Computed values

## Tm-Ni-Bi compound TmNiBi (space group No. 216)
r²SCAN results
cell volume: 258.5 Å³
number of atoms in the cell: 12

## Au-Ga-Al compound AuGaAl (space group No. 216)
r²SCAN results
cell volume (12 atoms): 219.2 Å³
volume per atom: 18.27 Å³

## InAlPAs (space group P3m1)
PBEsol results
cell volume: 289.6 Å³
number of atoms in the cell: 12
volume per atom: 24.13 Å³

## yttrium indium gallium nitride (Y2InGa2N5) (space group No. 107)
PET-OMAD-S (machine-learned potential) results
cell volume (Z = 2): 245.8 Å³
volume per atom: 12.29 Å³

## ZrSnS4 (space group Pmn21)
r2SCAN+rVV10 results
cell volume (12 atoms): 279.1 Å³

## Ir3PtCu2 (space group P4mm)
BEEF-vdW results
cell volume: 84.71 Å³
number of atoms in the cell: 6

## wurtzite GeC (space group No. 186)
MACE-MPA-0 (machine-learned potential) results
cell volume: 49.68 Å³
number of atoms in the cell: 4
volume per atom: 12.42 Å³

## WHf2SnS8 (space group C2/m)
PET-OMAD-S (machine-learned potential) results
cell volume (24 atoms): 525.0 Å³

## silver chromium oxide (Ag2CrO4) (space group No. 62)
optB88-vdW results
cell volume: 390.3 Å³
number of formula units Z: 4
volume per atom: 13.94 Å³

## magnesium aluminum sulfide (Mg2Al2S5) (space group No. 164)
r2SCAN+rVV10 results
cell volume: 178.7 Å³
number of formula units Z: 1

## strontium magnesium fluoride (SrMgF4) (space group No. 36)
SevenNet-0 (machine-learned potential) results
cell volume: 334.3 Å³
number of formula units Z: 4

## thorium carbide (Th2C) (space group No. 59)
r²SCAN results
cell volume: 288.4 Å³
number of atoms in the cell: 12

## Y-Co-Pb compound Y12Co6Pb (space group No. 204)
PBE results
cell volume: 915.4 Å³
number of formula units Z: 2

## LiPt2Al4 (space group R-3m)
PBEsol results
cell volume (hexagonal axes): 318.8 Å³
number of formula units Z: 3
volume per atom: 15.18 Å³

## Pb4SeS3 (space group Pm-3m)
PBEsol results
cell volume: 211.8 Å³
number of atoms in the cell: 8
volume per atom: 26.48 Å³

## C40 VSi2 (space group P6422)
PBEsol results
cell volume (Z = 3): 112.9 Å³

## In3AlP2As2 (space group No. 8)
PET-MAD-S 1.6 (machine-learned potential) results
cell volume: 409.0 Å³
number of formula units Z: 2
volume per atom: 25.57 Å³

## Hf4WC4N (space group No. 87)
r2SCAN+rVV10 results
cell volume: 235.2 Å³
number of formula units Z: 2

## Mg2Zn2SnGeO8 (space group No. 12)
r²SCAN results
cell volume: 304.2 Å³
number of atoms in the cell: 28

## Ru-Ir-Cu-Al compound Ru2IrCuAl2 (space group No. 123)
SevenNet-0 (machine-learned potential) results
cell volume: 81.95 Å³
number of atoms in the cell: 6

## lead germanide (PbGe7) (space group No. 38)
PET-MAD-S 1.6 (machine-learned potential) results
cell volume: 405.6 Å³
number of formula units Z: 2

## Rh-Ir-Pd compound Rh6IrPd (space group No. 12)
r²SCAN results
cell volume (16 atoms): 222.6 Å³

## Fe-Co-Pt compound Fe2Co3Pt3 (space group No. 47)
PBE results
cell volume: 104.9 Å³
number of formula units Z: 1

## manganese vanadium bromide (MnVBr6) (space group No. 5)
r2SCAN+U+rVV10 results
cell volume: 445.4 Å³
number of atoms in the cell: 16

## ScZr2N2Te (space group No. 194)
r²SCAN results
cell volume (12 atoms): 184.2 Å³

## beta-LiAl (space group Fd-3m)
revPBE results
cell volume (Z = 8): 263.9 Å³

## barium calcium fluoride (BaCa2F6) (space group No. 71)
PBEsol results
cell volume: 273.9 Å³
number of atoms in the cell: 18

## C4H12F3FeN2O4S (space group No. 2)
r2SCAN+rVV10 results
cell volume (54 atoms): 448.2 Å³

## Tl2PmP2S7 (space group C2/m)
r2SCAN+rVV10 results
cell volume (48 atoms): 1197 Å³
volume per atom: 24.94 Å³

## erbium iron silicide (ErFe10Si2) (space group No. 71)
PBE results
cell volume: 325.5 Å³
number of atoms in the cell: 26

## manganese chromium oxide (Mn3Cr3O8) (space group No. 12)
r2SCAN+U results
cell volume: 304.1 Å³
number of formula units Z: 2

## Y-Ga-Bi compound Y2GaBi (space group No. 63)
r2SCAN+rVV10 results
cell volume: 441.4 Å³
number of formula units Z: 4